DFT results

Crystal, Symmetry, System, Method, Grain-interior phonon thermal conductivity parallel to a at 100 nm grain size [W/(m K)], Lattice thermal conductivity along the b axis within a single 100 nm grain [W/(m K)], c-axis lattice thermal conductivity of a single 100 nm grain [W/(m K)]
trigonal Na₃RhCl₆ (sodium rhodium chloride), "P3̄1c, no. 163", evaluated at temperature T = 300 K, DFT (r2SCAN), 0.74, 0.74, 0.90
orthorhombic SrAl₄S₇ (strontium aluminum sulfide), "Pmn2₁, no. 31", evaluated at temperature T = 300 K, DFT (r2SCAN), 0.63, 1.1, 1.2